TiAu4Zn intermetallic (space group No. 12) was studied in DFT-r2SCAN, where its formation energy equals -0.3 eV per atom.
NaTaSeS (space group No. 186) was studied in DFT-r2SCAN, where its quadrupole coupling size (Ta) equals 623 MHz, its highest NQR line (Ta) equals 134 MHz, its field gradient Vzz (Se) equals -0.64 ×10²¹ V/m², its field gradient's asymmetry (Se) equals 0.00, its field gradient Vzz (S) equals -1.38 ×10²¹ V/m² and its field gradient's asymmetry (S) equals 0.00.
Within DFT-r2SCAN, YAgHfS4 (yttrium silver hafnium sulfide) (space group No. 74) (600 K) is found to have a lattice thermal conductivity of 1.0 W/(m K), an isotopically pure lattice thermal conductivity of 1.0 W/(m K), a lattice thermal conductivity in 100 nm grains of 0.84 W/(m K), a lattice thermal diffusivity of 0.60 mm²/s, an isochoric heat capacity of 1.73 MJ/(m³ K) and a heat capacity weighted anharmonic linewidth percent of frequency of 6.5.
LaMgRu2Ge2 (lanthanum magnesium ruthenium germanide) (space group No. 99) was studied in DFT-r2SCAN, where its formation energy equals -0.6 eV per atom.
the a-SiO2/a-HfO2 interface with YbO_x interlayer was studied in DFT-r2SCAN (remark: a learned potential made the glass), where its threshold shift equals -0.272 V, its added thickness equals 2.48 Å and its energy per cation from its crystalline oxide equals 0.145 eV.
Within DFT-r2SCAN, Pd2Pt6B (palladium platinum boride) (space group No. 225) is found to have a shear modulus of 31.3 GPa, a Young's modulus of 89.8 GPa, a Poisson ratio of 0.44, a density of 17.6 g/cm³, a hydrostatic bulk modulus of 235 GPa and a universal anisotropy index of 0.01.
Within DFT-r2SCAN, Li2Si2O5 (space group No. 37) is found to have a field gradient Vzz (Li) of 0.105 ×10²¹ V/m², a field gradient's asymmetry (Li) of 0.27, a quadrupole coupling size (Li) of 0.101 MHz, a highest NQR line (Li) of 0.051 MHz, a field gradient Vzz (Si) of -3.69 ×10²¹ V/m² and a field gradient's asymmetry (Si) of 0.26.
Within r2SCAN+rVV10, C5H4ClNO3S (space group No. 14) is found to have an energy above hull of 272 meV/atom, a cohesive energy of 4.80 eV/atom and a density of 2.02 g/cm³.
Within DFT-r2SCAN, Cd2P3Cl (space group No. 15) (300 K) is found to have a lattice thermal conductivity of 1.9 W/(m K), an isotopically pure lattice thermal conductivity of 1.9 W/(m K), a lattice thermal conductivity in 100 nm grains of 1.3 W/(m K), a lattice thermal diffusivity of 1.1 mm²/s, an isochoric heat capacity of 1.64 MJ/(m³ K) and a heat capacity weighted anharmonic linewidth percent of frequency of 3.1.
Within DFT-HSE06, ZnSnP2(101) [I-42d]/CuInSe2(101) [I-42d], coincidence cell 2 (remark: this method missed its lab check) is found to have a conduction offset (film less substrate) of 1.06 eV.
Within DFT-r2SCAN, Rb3AuGe4 (space group Pmmn) (at 300 K) is found to have a lattice thermal conductivity of 0.54 W/(m K), an isotopically pure lattice thermal conductivity of 0.54 W/(m K), a lattice thermal conductivity in 100 nm grains of 0.43 W/(m K), a lattice thermal diffusivity of 0.44 mm²/s, an isochoric heat capacity of 1.21 MJ/(m³ K) and a heat capacity weighted anharmonic linewidth percent of frequency of 6.1.
Li3H3P2 (space group Pm) was studied in N12, where its lowest optical phonon at the zone centre (negative if imaginary) equals -207.2 cm⁻¹, its mean electronic relative permittivity equals 4.342 and its long-wavelength refractive index (mean over directions) equals 2.084.
Within DFT-r2SCAN, CaBiTi(PO4)3 (space group No. 161) is found to have a field gradient Vzz (Ca) of -5.18 ×10²¹ V/m², a field gradient's asymmetry (Ca) of 0.00, a quadrupole coupling size (Ca) of 5.11 MHz, a highest NQR line (Ca) of 1.10 MHz, a field gradient Vzz (Bi) of 5.15 ×10²¹ V/m² and a field gradient's asymmetry (Bi) of 0.00.
La2FePdO6 (lanthanum iron palladium oxide) (space group No. 12) was studied in r2SCAN + SOC, where its orbital moments (spins along [−0.05 0 1], Fe) equals 0.009 μB, its orbital moments (spins along [−0.05 0 1], Pd) equals 0.065 μB, its orbital moments (spins along [0.92 0.15 1], Fe) equals 0.018 μB and its orbital moments (spins along [0.92 0.15 1], Pd) equals -0.016 μB.
Sc2InS (scandium indium sulfide) (space group No. 166) was studied in DFT-HSE06, where its density of states within about 0.2 eV of the Fermi level equals 0.384 states/eV per atom, its mean Fermi velocity equals 4.741 10⁵ m/s, its shear modulus (Hill average) equals 49.10 GPa, its Young's modulus (Hill average) equals 122.8 GPa, its elastic constant C11 equals 142.5 GPa and its elastic constant C12 equals 32.16 GPa.
Within DFT-r2SCAN, YSc3Fe (space group Pm-3m) is found to have a reflectance (450 nm) of 60 %, a reflectance (550 nm) of 50 %, a reflectance (633 nm) of 49 % and a reflectance (650 nm) of 50 %.
Within DFT-HSE06, CsRbCaH4 (cesium rubidium calcium hydride) (space group No. 63) is found to have a volume of 23 Å³ per atom.
Within DFT-HSE06, an aluminum–aluminum defect pair (Al_{Zn}–Al_{Zn}) in ZnSe (zinc selenide) is found to have a net spin moment (charge +2) of 0 μB.
CuCo2Se4 (copper cobalt selenide) (space group No. 12) was studied in DFT-r2SCAN, where its states at the Fermi level per eV per atom of its element (Cu 3d) equals 0.29, its states at the Fermi level per eV per atom of its element (Co 3d) equals 0.43 and its states at the Fermi level per eV per atom of its element (Se 4p) equals 0.40.
Within r2SCAN shifted to the HSE06 gap, CsAgTcF6 (space group P-31c) is found to have an onset of direct absorption at 1 per μm of 4.41 eV, a theoretical onset above band gap of 0.04 eV, a direct absorption at 589 nm of 0.00 per μm and an efficiency of an ideal solar cell 0.5 μm thick by direct absorption of 0.0 %.
Within DFT-HSE06, Mg2Cd2ZnS5 (magnesium cadmium zinc sulfide) (space group No. 1) (P1 configuration, 50% heteroatomic pairs) is found to have a density of 3.579 g/cm³, a mean distance to the nearest neighbour of 2.427 Å, a lattice constant a of 6.962 Å, a lattice constant b of 8.079 Å and a lattice constant c of 9.015 Å.
Within DFT-r2SCAN, BaPtAs2 (space group Cmcm) is found to have a field gradient Vzz (Ba) of -1.22 ×10²¹ V/m², a field gradient's asymmetry (Ba) of 0.96, a quadrupole coupling size (Ba) of 6.96 MHz and a highest NQR line (Ba) of 3.98 MHz.
a CaWO4(112) [I4_1/a]/BaGeF6(10-10) [R-3m] stack, coincidence cell 2 was studied in r2SCAN+rVV10, where its work of separation equals 0.602 J/m², its shortest distance across equals 2.22 Å and its interface dipole equals 0.284 eV.
Within rev-vdW-DF2, Hf4PtSe5Te5 (space group No. 156) is found to have a theoretical band gap of 0.0 eV.
Fe4Co3Ni intermetallic (space group No. 139) was studied in PBEsol+DMFT, where its largest lasting moment of a d shell in the paramagnet equals 2.308 μB and its largest instantaneous moment of a d shell equals 2.611 μB.
Within r2SCAN+rVV10, Na3Tl3SrI8 (space group R-3m) is found to have a field gradient Vzz (Sr) of 0.67 ×10²¹ V/m², a field gradient's asymmetry (Sr) of 0.00, a quadrupole coupling size (Sr) of 4.94 MHz and a highest NQR line (Sr) of 0.823 MHz.
CsAg2VSe4 (space group Ama2) was studied in r2SCAN+rVV10, where its energy above hull equals 3 meV/atom, its cohesive energy equals 3.58 eV/atom and its density equals 5.11 g/cm³.
Within DFT (LDA), rock-salt SmTe (space group Fm-3m) (4f electrons in the valence) is found to have a magnetic moment of 3.0 μB per atom.
Within DFT-r2SCAN, ZrFe5Si3 (zirconium iron silicide) (space group No. 123) is found to have an electrons per atom (filled shells, Zr 4d) of 3.3, a band centre from the Fermi level (filled shells, Zr 4d) of -2.57 eV, an electrons per atom (filled shells, Fe 3d) of 6.8, a band centre from the Fermi level (filled shells, Fe 3d) of -2.87 eV, an electrons per atom (filled shells, Si 3p) of 3.2 and a band centre from the Fermi level (filled shells, Si 3p) of -4.31 eV.
Within DFT-r2SCAN, a (100)-oriented surface of FeAl4Si (iron aluminum silicide) (space group No. 140) (without spin polarization) is found to have a surface energy of 1.5 J/m².
Within OFR2, KAgCl3 (space group R-3c) is found to have a density of states within about 0.2 eV of the Fermi level of 0.275 states/eV per atom.
the junction between AlxGa1−xAs (x = 0.375) and AlAs1−xPx (x = 0.5625), pseudomorphic on In0.3125Ga0.6875P(001) was studied in HSE06 + SOC, where its electron barrier from the first layer into the second equals -0.479 eV, its hole barrier from the first layer into the second equals 0.681 eV, its theoretical first layer's gap equals 1.822 eV and its theoretical second layer's gap equals 2.024 eV.